First-principles data

With PBEsol, we obtain for GdAgOSe (P4/nmm) a unit cell volume (Z = 2) of 143.0 Å³. Calculations on Ca3MgCu2 (P4/mmm) with r2SCAN yield a unit cell volume (6 atoms) of 150.3 Å³. Calculations on BaAl2TiO6 (P4/mmm) with SevenNet-l3i5 (machine-learned potential) yield a unit cell volume of 104.7 Å³ and a number of formula units Z of 1. With r²SCAN+U, we obtain for NiVO₄ (C2/c) a unit cell volume (Z = 4) of 268.1 Å³. With PBE, we obtain for Hf₃SnS₈ (I-42m) a unit cell volume (24 atoms) of 500.9 Å³ and a volume per atom of 20.87 Å³. Calculations on Na3PbTi2(CN2)6 (R3) with r2SCAN yield a unit cell volume (hexagonal axes) of 938.9 Å³ and a number of formula units Z of 3. With PBE0, we obtain for BaFe₂Se₃ (Pnma) a unit cell volume of 623.8 Å³ and a number of formula units Z of 4. Calculations on Tl₂Pd₃Se₄ (Fmmm) with MACE-MPA-0 (machine-learned potential) (remark: doubtful: it relaxed to a cell whose proportions differ from the given one's by over 8%) yield a unit cell volume of 955.5 Å³ and a number of formula units Z of 4. With r2SCAN, we obtain for Rb₂HfIBr₅ (I4mm) a unit cell volume (18 atoms) of 654.1 Å³. Calculations on beta-Ti3Au (Pm-3n) with PBEsol+SOC yield a unit cell volume of 127.7 Å³ and a number of atoms in the cell of 8. With r2SCAN, we obtain for Bi₈GaB₂₃S₄₈ (P1) a unit cell volume (Z = 1) of 1989 Å³. With PBEsol, we obtain for In₄AlP₄Sb (Imm2) a unit cell volume of 517.9 Å³, a number of formula units Z of 2 and a volume per atom of 25.89 Å³.